r2SCAN with HSE06 band edges gives an O monovacancy (VO) in B3 O8 Rb2 Sb1 in P2$_{1}$/c (4e site, x = 0.05, y = 0.65, z = 0.71, in the growth limit that most favours the defect) (remark: further charges may be stable) a formation energy with Fermi level at valence band top (charge +2) of -3.49 eV, a formation energy with Fermi level at valence band top (charge +1) of -1.30 eV and a formation energy with Fermi level at valence band top (charge 0) of 1.10 eV. r²SCAN predicts that Ga2 Np1 in P6/mmm has a calculated band gap with spin-orbit coupling of 0.00 eV. r2SCAN+U predicts that Mo2 O4 Zn1 in P$\bar{1}$ has a Neel temperature of 172 K, a mean field temperature of 314 K, a Curie Weiss temperature of 200 K, a magnon bandwidth of 135 meV, a fastest magnon speed of 4.5 km/s and a slowest magnon speed of 3.3 km/s. r2SCAN+rVV10 predicts that yttrium orthoaluminate (110) [Pnma]/ruthenium(0001) [P6$_{3}$/mmc] (remark: this method missed its lab check) has an electronic permittivity of the film along the normal of 3.87. PET-MAD-S 1.6 (machine-learned potential) predicts that Sr2CdNBi in P4/mmm has a bulk modulus of 53 GPa. HSE06+SOC predicts that Nb1 P2 in C2/m has a undoped Seebeck coefficient (300 K) of 24 μV/K, a undoped Seebeck coefficient (600 K) of 19 μV/K and a undoped Seebeck coefficient (900 K) of 5 μV/K. r²SCAN predicts that Mo1 Ni5 Zn4 in P4/mmm has a nearest neighbours (Ni–Zn) of 2.48 Å and a nearest neighbours (Mo–Ni) of 2.62 Å. r²SCAN predicts that Al4 Fe3 Ir1 in Pmmm has a log moment slope with log volume of 1.92 and a hydrostatic bulk modulus of 129 GPa. HSE06 predicts that Au2 Cd1 Zr3 in P4/mmm has a density of states within about 0.2 eV of the Fermi level of 0.794 states/eV per atom, an elastic constant C11 of 82.49 GPa, an elastic constant C12 of 144.4 GPa, an elastic constant C13 of 107.8 GPa, an elastic constant C33 of 162.7 GPa and an elastic constant C44 of 71.77 GPa. r²SCAN predicts that C2 Ru1 Ta4 in Cmcm has a resistivity times mean free path along worst axis of 21.3 ×10⁻¹⁶ Ω m². MACE-MPA-0 (machine-learned potential) predicts that Co1 Hf1 Mo1 Ti1 in P4mm has a bulk modulus of 157 GPa. r2SCAN with HSE06 band edges predicts that P vacancy in MgCuP in Pnma (in the growth that favours it most) has a formation energy with Fermi level at valence band top (charge +1) of 2.06 eV and a formation energy with Fermi level at valence band top (charge 0) of 2.52 eV. r2SCAN+rVV10 predicts that Br3 Cl2 In2 Tl3 in Cm has a volume of 34 Å³/atom. When NbO2 (I41/a) at ambient pressure is measured, the band gap is 0.88 eV. BLYP predicts that rutile NbO2 in P42/mnm (at 2.5 GPa) has a calculated band gap of 0.0 eV. r2SCAN+rVV10, against HSE06's band edges predicts that an As-for-Se substitution (AsSe) in Cl1 Re3 Se4 in P$\bar{1}$ has a defect's deepest level, from the nearer band edge of 0.29 eV, a defect's donor level, below the conduction-band bottom of 1.41 eV, a defect's acceptor level, above the valence-band top of 0.29 eV, a defect's classical barrier to capture of 9.53 eV and a peak energy of the acceptor's emission of 1.36 eV. HSE06 predicts that a Ga-for-Si substitution (GaSi) (site 2 of 5) in Si5 Sn1 in Cmc2$_{1}$ (1 out of 30) has a density of states within about 0.4 eV of the Fermi level of 0.062 states/eV per atom.